Computed values

Task: estimate the r2SCAN+rVV10 result for monolayer PdSe2 on PtTe2.
Answer: work per unit area to rigidly separate the interface 0.302 J m⁻², interlayer distance 3.16 Å, WF of the contact 4.40 eV and ΔE_vac on adding the sheet 0.136 eV

Task: estimate the r2SCAN result for an A15 Mo₃Ge(211) slab.
Answer: surface energy per unit area 2.55 J m⁻²

Task: estimate the r2SCAN result for TiV₄Ir₅ (space group Pmma).
Answer: Fermi-level DOS projected onto Ti 3d orbitals (per eV per Ti atom) 0.30, Fermi-level DOS projected onto V 3d orbitals (per eV per V atom) 0.80 and Fermi-level DOS projected onto Ir 5d orbitals (per eV per Ir atom) 0.23

Q: What does HSE06 give for Cu₂GeS₂Te (space group Imm2)?
A: The mean atomic volume is 21.3 Å^3/atom.

Q: What does r2SCAN+rVV10 give for HfSbPS₆ (space group P1̄)?
A: The calculated density is 4.08 g/cm3, the formation energy with respect to competing phases is 38 meV atom⁻¹ and the E_coh is 4.27 eV per atom.

Task: estimate the r2SCAN result for LiAl(CN2)2 (space group Pbcn).
Answer: mean Li on-site force constant 36 N/m, mean Al on-site force constant 254 N/m, mean C on-site force constant 936 N/m and mean N on-site force constant 555 N/m

Task: estimate the r2SCAN with HSE06 band edges result for a Ge vacancy in MgGeN₂ (magnesium germanium nitride) (space group Cm) (2a position, fractional coordinates 0.75, 0, 0.27, equilibrated with the crystal's decomposition phases) (remark: further charges may be stable).
Answer: formation energy (charge -4, Fermi level at VBM) 15.88 eV

Q: What does r2SCAN give for Sc₄Ag₃Zn (space group P4/mmm) (remark: metallic, and in good metals electrons carry most of the heat)?
A: The B/G ratio is 2.23, the speed of sound (longitudinal) is 4.81 km s⁻¹, the transverse acoustic velocity is 2.55 km s⁻¹, the average sound velocity is 2.85 km s⁻¹, the Θ_D is 315 K and the minimum lattice contribution to the thermal conductivity is 0.76 W m-1 K-1.

Task: estimate the r2SCAN with HSE06 band edges result for interstitial La in perovskite lanthanum indium oxide (growth conditions giving the lowest defect formation energy) (remark: further charges may be stable).
Answer: formation energy (charge +2, Fermi level at VBM) 1.28 eV and formation energy (charge +1, Fermi level at VBM) 4.30 eV

Task: estimate the r2SCAN result for Cu₂Zn₃O₄ (space group P1).
Answer: ΔH_f -1.14 eV per atom

Q: What does r2SCAN give for LaScGa₄ (space group P6/mmm)?
A: The Fermi-level DOS projected onto La 5d orbitals (per eV per La atom) is 0.73, the Fermi-level DOS projected onto La 4f orbitals (per eV per La atom) is 0.14, the Fermi-level DOS projected onto Sc 3d orbitals (per eV per Sc atom) is 1.01, the Fermi-level DOS projected onto Ga 4s orbitals (per eV per Ga atom) is 0.045 and the Fermi-level DOS projected onto Ga 4p orbitals (per eV per Ga atom) is 0.30.

Q: What does HSE06 give for SrCdOSe (space group P63mc)?
A: The calculated bandgap is 2.45 eV.

Q: What does r2SCAN+rVV10 give for C2/m Nb6C5(021) on Pmmn Cu3Sn(100)?
A: The work of separation per unit area is 2.78 J m⁻², the shortest film–substrate distance is 1.98 Å and the contact potential difference Φ(Nb₆C₅) − Φ(Cu₃Sn) is -1.21 eV.

Task: estimate the HSE06 result for the (010) surface of SmTiO3 (space group Pnma) (ending in half a plane of SmO over O, from the bulk band edges) (remark: 4f levels left out).
Answer: surface electron affinity (EA) 0.91 eV

Q: What does HSE06 give for a BaCaGa₄O₈(100) slab (space group Imm2) (BaCaO₂ termination above O, from the bulk band edges)?
A: The VBM depth below vacuum is 6.52 eV.

Q: What does optPBE-vdW give for MgLaAl2 (space group P4/mmm)?
A: The near-Fermi-level density of states (DOS, window half-width ≈ 0.2 eV) is 0.452 states/eV per atom, the VRH shear modulus G is 38.36 GPa, the aggregate Young's modulus Y (VRH) is 91.99 GPa, the single-crystal elastic constant C11 is 92.50 GPa, the single-crystal elastic constant C12 is 18.25 GPa and the single-crystal elastic constant C13 is 34.84 GPa.

Q: What does r2SCAN give for PrNi₉In₂ (space group P4/mbm)?
A: The per-atom electron population of the occupied In(5p) states is 2.4 and the centroid of the occupied In 5p PDOS (E_F = 0) is -3.84 eV.

Task: estimate the HSE06 result for RaThSb2 (space group R-3m).
Answer: calculated smallest direct gap 0.86 eV, calculated band-gap energy (incl. SOC) 0.12 eV and calculated SOC-corrected minimum direct gap 0.51 eV

Task: estimate the r2SCAN result for Mn₂FeGe (space group F4̄3m).
Answer: Fermi-level DOS projected onto Mn 3d orbitals (per eV per Mn atom) 0.53, Fermi-level DOS projected onto Fe 3d orbitals (per eV per Fe atom) 0.83, Fermi-level DOS projected onto Ge 4s orbitals (per eV per Ge atom) 0.028 and Fermi-level DOS projected onto Ge 4p orbitals (per eV per Ge atom) 0.24

Q: What does r2SCAN give for SrAu₂Al₂ (space group P4/nmm)?
A: The mean Sr on-site force constant is 69 N/m, the mean Au on-site force constant is 85 N/m and the mean Al on-site force constant is 92 N/m.

Q: What does r2SCANh give for K₇BaPdTa₇O₂₄ (space group R3m)?
A: The calculated band-gap energy (incl. SOC) is 2.05 eV, the calculated density is 7.12 g/cm3 and the formation energy with respect to competing phases is 18 meV atom⁻¹.

Q: What does PBEsol on HSE06 bands+SOC give for hole transport in zinc-blende gallium mononitride?
A: The charge-carrier drift mobility μ at a temperature of 300 K is 95 cm²/Vs, the 300 K thermoelectric weighted mobility (μ_W) is 360 cm²/Vs, the diffusivity D (T = 300 K) is 2.5 cm²/s, the transport lifetime τ_tr at 300 K is 54 fs, the acoustic-mode share of the electrical resistance to the nearest 5 per cent is 40 and the m*_cond(300 K) is 1.0 m_0.

Q: What does DD-RSH-CAM give for H in an interstitial position in BaAs₂O₆ (space group C2/c)?
A: The (1+/1-) transition level above the valence band is 5.08 eV and the (1+/1-) transition level below the conduction band is 2.08 eV.

Q: What does PBEsol+DMFT at 600 K with a fixed double counting give for C15 HfW₂ (space group Fd3̄m)?
A: The share of the density of states projected onto magnetic ions at the poorer gap edge in dynamical mean-field theory (0 if there is no gap or a wide band sets it) is 0.00 %.